Q: What does PBEsol give for a neutral Vac_O center in trigonal La₉In₃O₂ (P3̄m1) (periodic cell with 28 atoms)?
A: The density of states within about 0.4 eV of the Fermi energy is 1.070 states/eV per atom.